Simulation summary

1. CrBeB4 [#216]: DFT (PBE) total spin moment 0.00 μB/formula unit
2. CrRu [#221]: PBEsol+SOC (remark: other calculations of this phase find no net moment) total spin moment 1.80 μB/formula unit
3. K2HoCl5 [Pnma]: r²SCAN+rVV10 (remark: 4f moments left out) total spin moment 0.00 μB/formula unit
4. NiPd12Pt3 [P4/mmm]: r2SCAN meta-GGA total spin moment 6.71 μB/formula unit
5. InO(OH) [#31]: DFT (PBE) total spin moment 0.00 μB/formula unit
6. Ti2PdZn8 [#12]: r2SCAN meta-GGA total spin moment 0.00 μB/formula unit
7. MnCo5Ga2 [#139]: DFT-LDA total spin moment 8.61 μB/formula unit
8. Ba(BF4)2 [#89]: r2SCAN meta-GGA total spin moment 0.00 μB/formula unit
9. rock-salt SnTe [Fm-3m]: r²SCAN+rVV10 total spin moment 0.00 μB/formula unit
10. ScCo3Al2 [#164]: DFT (PBEsol) total spin moment 0.00 μB/formula unit
11. NiGa2MoO6 [#15]: r²SCAN+U total spin moment 0.00 μB/formula unit
12. La2O2Se [#38]: DFT (PBE) total spin moment 0.00 μB/formula unit
13. Mo3Al2GeSi3 [#5]: r²SCAN+rVV10 total spin moment 0.00 μB/formula unit
14. ScWMo2 [#129]: DFT (PBEsol) total spin moment 0.00 μB/formula unit
15. Li3VP2O8 [C2/m]: r2SCAN meta-GGA (remark: other calculations of this phase find no net moment) total spin moment 2.00 μB/formula unit
16. inverse spinel Fe3O4: r2SCAN meta-GGA total spin moment 4.00 μB/formula unit
17. SnWS2 [#194]: r²SCAN+rVV10 total spin moment 0.00 μB/formula unit
18. MnAgAl4 [I4/mmm]: DFT (PBE) (remark: another spin order may be lower) total spin moment 1.14 μB/formula unit
19. YMnFeO4 [#74]: r2SCAN meta-GGA total spin moment 0.00 μB/formula unit
20. layered perovskite Sr2VO4: r²SCAN+rVV10 (remark: the magnetic order is undecided) total spin moment 1.00 μB/formula unit
21. Nb2Pd3Be12Ga2 [#166]: r2SCAN meta-GGA total spin moment 0.00 μB/formula unit
22. rokühnite (H4FeO2Cl2): r2SCAN meta-GGA (remark: doubtful: it relaxed to a cell whose proportions differ from the given one's by over 8%; other calculations of this phase find no net moment) total spin moment 4.00 μB/formula unit
23. BaNb4O6 [#123]: r2SCAN meta-GGA total spin moment 0.00 μB/formula unit
24. ZrSi2 [Cmcm]: r2SCAN meta-GGA total spin moment 0.00 μB/formula unit
25. CaOs2Si2 [#139]: r2SCAN meta-GGA total spin moment 0.00 μB/formula unit
26. Co3NiAl4 [#229]: HSE06 hybrid DFT (remark: another spin order may be lower) total spin moment 3.16 μB/formula unit
27. BaSrZn2O4 [Amm2]: r2SCAN meta-GGA total spin moment 0.00 μB/formula unit
28. Hf2SiRuN4 [#47]: DFT (PBE) (remark: another spin order may be lower) total spin moment 0.75 μB/formula unit
29. LaEuMn2O6 [#123]: r2SCAN meta-GGA (remark: another spin order may be lower) total spin moment 14.0 μB/formula unit
30. LiGe2N3 [#44]: r2SCAN meta-GGA total spin moment 0.00 μB/formula unit
31. LaGa3O6 [#146]: r2SCAN meta-GGA total spin moment 0.00 μB/formula unit
32. CaTi(BO3)2 [#148]: r2SCAN meta-GGA total spin moment 0.00 μB/formula unit